First-principles data

Within r2SCAN, a (110) slab of antiperovskite Mn3PdN (Pm-3m, cubic) (top layer half a plane of Mn, then MnPdN) is found to have a site-projected magnetic moment of the outermost Mn atoms of 3.68 Bohr magnetons.